V₄W₄Cr in I4/mmm by DFT-r2SCAN => unit cell volume 255.1 Å³, number of formula units Z 2, volume per atom 14.17 Å³
NaSbS2 in R-3m by DFT-PBE => unit cell volume (hexagonal axes, 12 atoms) 282.0 Å³
TcBr₄ in P2/c by r²SCAN+rVV10 => unit cell volume 287.6 Å³, number of formula units Z 2
Sc₆PtSe₂ in P-62m by DFT-PBEsol => unit cell volume (9 atoms) 175.6 Å³, volume per atom 19.52 Å³
LuCu₆Se₈ in Fm-3m by DFT-HSE06 => unit cell volume (Z = 4) 1582 Å³, volume per atom 26.37 Å³
YMgCu4 in F-43m by revTPSS => unit cell volume 362.6 Å³, number of atoms in the cell 24
KCr4O8 in I4/m by r²SCAN+U => unit cell volume (Z = 2) 280.8 Å³
HfAlSi in P3₂12 by DFT-r2SCAN => unit cell volume 155.2 Å³, number of atoms in the cell 9
B6O in R-3m by DFT-r2SCAN => unit cell volume (hexagonal axes, 42 atoms) 307.0 Å³, volume per atom 7.310 Å³
Ga₃PAs₂ in Cc by SevenNet-0 (machine-learned potential) => unit cell volume 544.4 Å³, number of formula units Z 4
CoGeMo2Se6 in Pm by r²SCAN+rVV10 => unit cell volume 802.4 Å³, number of atoms in the cell 40, volume per atom 20.06 Å³
CuGaSi₂O₆ in R3 by DFT-r2SCAN => unit cell volume (hexagonal axes) 267.1 Å³, number of atoms in the cell 30, volume per atom 8.902 Å³
LaAc₃Fe₄O₁₂ in Pm by PBE+U => unit cell volume 258.4 Å³, number of formula units Z 1, volume per atom 12.92 Å³
PtCdSn in F-43m by r²SCAN+rVV10 => unit cell volume (Z = 4) 256.6 Å³
PoSe in P4/mmm by MS-B86bl => unit cell volume 60.83 Å³, number of atoms in the cell 2
SnSi3C2Ge2 in P3m1 by DFT-r2SCAN => unit cell volume 136.0 Å³, number of atoms in the cell 8